Calculated properties

Q: What does r2SCAN meta-GGA give for monoclinic Ba1 S2 Se1 Y2 [C2/m, monoclinic]?
A: The unit-cell volume is 603.8 Å³ and the number of atoms in the cell is 24.